At the derived from displacements and Berry phases for the dielectric response (r2SCAN+U) level, NiGa2O4 in Imma shows an ω_min of the polar optical modes of 155 1/cm.